Calculated properties

thenardite-type Ag2SO4 by r2SCAN -> average QTAIM atomic volume of Ag 18.6 Å3, average QTAIM atomic volume of S 3.6 Å3, average QTAIM atomic volume of O 13.8 Å3
MgZn3Si3As6Se (R3) by r2SCANh -> calculated electronic band gap 2.25 eV